DFT-r2SCAN predicts that Ru₂Ba₅O₉Br₂ (#194) has a bulk elastic modulus of 51 GPa.

DFT-r2SCAN gives Ru₃Th₇ (#186) a N(E_F) of 0.92 per eV per atom.